Calculated properties

With DFT (LDA), we obtain for Hf3ZrCN3 (R3m) a volume of the conventional unit cell (hexagonal axes, Z = 3) of 276.6 Å³. With r²SCAN+rVV10, we obtain for KLa3GeTe3 (I4132) a volume of the conventional unit cell (Z = 8) of 2229 Å³ and a volume per atom of 34.83 Å³. With SevenNet-l3i5 (machine-learned potential), we obtain for CaPt2 (P63/mmc) a volume of the conventional unit cell (12 atoms) of 231.3 Å³. Calculations on Sr3TiPbO7 (I4mm) with HSEsol yield a volume of the conventional unit cell (24 atoms) of 332.6 Å³. With WC, we obtain for Au3InBi (P3m1) a volume of the conventional unit cell of 114.1 Å³, a number of atoms in the cell of 5 and a volume per atom of 22.83 Å³. With DFT-r2SCAN, we obtain for Cu2CoO5 (C2/c) a volume of the conventional unit cell (Z = 4) of 299.2 Å³. Calculations on La2RhAuC (P4/mmm) with DFT-r2SCAN yield a volume of the conventional unit cell of 111.1 Å³ and a number of atoms in the cell of 5. Calculations on SrCaMgSe3 (C2/c) with PBEsol+D3(BJ) yield a volume of the conventional unit cell of 584.9 Å³, a number of atoms in the cell of 24 and a volume per atom of 24.37 Å³. With PET-OMAD-S (machine-learned potential), we obtain for Na4Tl4As3P (P1) a volume of the conventional unit cell of 330.8 Å³, a number of formula units Z of 1 and a volume per atom of 27.56 Å³. Calculations on Sr6In2O (Fm-3m) with r²SCAN+rVV10 yield a volume of the conventional unit cell of 1188 Å³ and a number of formula units Z of 4. Calculations on B1 scandium nitride with r²SCANh yield a volume of the conventional unit cell of 90.72 Å³, a number of atoms in the cell of 8 and a volume per atom of 11.34 Å³. Calculations on ZrCoZn (Cmcm) with DFT-r2SCAN yield a volume of the conventional unit cell of 181.9 Å³ and a number of formula units Z of 4. With r²SCAN+SOC, we obtain for TiGeSi (Cmmm) a volume of the conventional unit cell of 181.1 Å³ and a number of formula units Z of 4. Calculations on PbB2S3F2 (P31m) with DFT (LDA) yield a volume of the conventional unit cell of 125.0 Å³, a number of formula units Z of 1 and a volume per atom of 15.62 Å³. With DFT-PBEsol, we obtain for CoPtNi4 (C2/m) a volume of the conventional unit cell of 135.0 Å³ and a number of formula units Z of 2. With r²SCAN+rVV10, we obtain for Rb3NaSrCl6 (R-3c) a volume of the conventional unit cell (hexagonal axes) of 2030 Å³ and a number of atoms in the cell of 66. With PET-OMat-S (machine-learned potential), we obtain for Sr2AuGa (R3m) a volume of the conventional unit cell (hexagonal axes) of 432.0 Å³, a number of atoms in the cell of 12 and a volume per atom of 36.00 Å³. Calculations on Bi6O8Se (R-3) with DFT-HSE06 yield a volume of the conventional unit cell (hexagonal axes) of 912.1 Å³ and a number of formula units Z of 3. With r²SCAN+rVV10, we obtain for KCeCuCl6 (C2/c) a volume of the conventional unit cell of 1041 Å³ and a number of formula units Z of 4. Calculations on HfSi5Ge6 (Cm) with DFT-PBEsol yield a volume of the conventional unit cell (24 atoms) of 497.8 Å³. With DFT-PBEsol, we obtain for CuSe2 (Pa-3) a volume of the conventional unit cell (12 atoms) of 220.1 Å³. Calculations on SrNi2Al9 (P6/mmm) with DFT-HSE06 yield a volume of the conventional unit cell of 210.0 Å³, a number of formula units Z of 1 and a volume per atom of 17.50 Å³. Calculations on AcAl4 (I4/mmm) with DFT-r2SCAN yield a volume of the conventional unit cell of 224.2 Å³ and a number of atoms in the cell of 10. Calculations on Ba3TiN3 (P63/m) with DFT-r2SCAN yield a volume of the conventional unit cell (14 atoms) of 396.8 Å³. Calculations on Ta2Ni2GeSi (Pmc21) with DFT-r2SCAN yield a volume of the conventional unit cell of 163.3 Å³, a number of formula units Z of 2 and a volume per atom of 13.61 Å³. Calculations on thorium nitride fluoride (ThNF) (Pnma) with DFT-HSE06 yield a volume of the conventional unit cell (Z = 4) of 184.6 Å³ and a volume per atom of 15.38 Å³. With DFT-r2SCAN, we obtain for TiFe6Al6 (Immm) a volume of the conventional unit cell (Z = 2) of 348.9 Å³. With DFT-PBEsol, we obtain for Al5PSb4 (I-4) a volume of the conventional unit cell of 542.7 Å³ and a number of formula units Z of 2. Calculations on AgIn5 (I4/mcm) with SevenNet-l3i5 (machine-learned potential) yield a volume of the conventional unit cell (Z = 4) of 626.6 Å³. With LAK, we obtain for Pd2PtHg2O8 (C2/m) a volume of the conventional unit cell of 354.1 Å³ and a number of formula units Z of 2. Calculations on SrCaScAgTe4 (P2/m) with DFT-r2SCAN yield a volume of the conventional unit cell of 246.1 Å³, a number of formula units Z of 1 and a volume per atom of 30.76 Å³. Calculations on tantalum borate (TaBO4) (I41/a) with DFT-r2SCAN yield a volume of the conventional unit cell (Z = 4) of 195.1 Å³ and a volume per atom of 8.130 Å³.